Computed values

Cu$_{2}$Ga$_{2}$S$_{3}$Te (No. 156) was studied in rVV10, where its cell volume equals 175.0 Å³ and its number of formula units Z equals 1.
Within DFT-r2SCAN, IrCrO4 (Cmmm) is found to have a conventional cell volume (Z = 2) of 121.6 Å³ and a volume per atom of 10.13 Å³.
Within MACE-MPA-0 (machine-learned potential), Zr2CoAl8 (P4/mmm) is found to have a cell volume V of 179.9 Å³ and a number of atoms in the cell of 11.
ordered InAs$_{0.8}$Sb$_{0.2}$ (No. 44) was studied in DFT-r2SCAN, where its unit cell volume equals 595.2 Å³, its number of atoms in the cell equals 20 and its volume per atom equals 29.76 Å³.
Within EAM (force field), Co3NiAg2Al15 (Cm) (remark: doubtful: it relaxed to a cell whose proportions differ from the given one's by over 8%) is found to have a cell volume (Z = 2) of 653.9 Å³.
Ti$_{5}$Cu$_{3}$ (No. 229) was studied in r2SCAN+rVV10, where its volume of the conventional unit cell equals 234.0 Å³ and its number of formula units Z equals 2.
HfCo$_{2}$Cu (No. 123) was studied in DFT-r2SCAN, where its volume of the conventional unit cell equals 51.30 Å³, its number of atoms in the cell equals 4 and its volume per atom equals 12.82 Å³.
Within DFT-r2SCAN, Pd$_{2}$PtAl$_{6}$ (No. 71) is found to have a volume of the conventional unit cell (Z = 2) of 308.3 Å³.
NaTl-type LiZn was studied in DFT-r2SCAN, where its cell volume equals 227.3 Å³ and its number of formula units Z equals 8.
Pt$_{2}$AlIBr$_{6}$ (No. 2) was studied in r2SCAN+D4, where its unit cell volume equals 662.2 Å³ and its number of formula units Z equals 2.
V$_{6}$N (No. 162) was studied in DFT-HSE06, where its unit cell volume equals 84.85 Å³ and its number of atoms in the cell equals 7.
Within r2SCAN+rVV10, PaIBr (No. 12) is found to have a unit cell volume of 373.4 Å³, a number of formula units Z of 4 and a volume per atom of 31.12 Å³.
Within PW91, lithium (No. 225) is found to have a volume of the unit cell of 81.37 Å³ and a number of atoms in the cell of 4.
Within DFT-PBEsol, Cd$_{2}$InAl$_{3}$O$_{8}$ (No. 8) is found to have a unit cell volume of 319.9 Å³ and a number of formula units Z of 2.
PbMgSeTe (No. 156) was studied in DFT-PBE, where its cell volume V equals 150.4 Å³, its number of atoms in the cell equals 4 and its volume per atom equals 37.60 Å³.
TaRuSi (No. 62) was studied in optB86b-vdW, where its unit cell volume (Z = 4) equals 175.9 Å³.
Within DFT-r2SCAN, sodium metavanadate (No. 161) is found to have a unit cell volume (hexagonal axes, 30 atoms) of 321.0 Å³.
Within PBEsol+U, TiZrBi (No. 129) is found to have a volume of the unit cell of 131.3 Å³ and a number of formula units Z of 2.
In$_{7}$GaSb$_{24}$S$_{48}$ (No. 8) was studied in HSE06+D3, where its conventional cell volume equals 3883 Å³, its number of formula units Z equals 2 and its volume per atom equals 24.27 Å³.
SnGeSbGaTe5 (P3m1) was studied in rVV10, where its volume of the conventional unit cell (9 atoms) equals 280.1 Å³.
Within DFT-PBEsol, TaNb$_{2}$BiO$_{10}$ (No. 81) is found to have a cell volume V of 194.3 Å³ and a number of formula units Z of 1.
Within DFT-HSE06, Ba2AlTaO6 (Fm-3m) is found to have a unit-cell volume (40 atoms) of 503.5 Å³.
Within SevenNet-l3i5+D3(BJ) (machine-learned potential), ZnTlGaO$_{4}$ (No. 160) is found to have a unit cell volume (hexagonal axes) of 264.0 Å³ and a number of atoms in the cell of 21.
Within DFT-HSE06, Cs$_{2}$AuCl$_{4}$ (No. 65) is found to have a conventional cell volume of 1028 Å³ and a number of formula units Z of 4.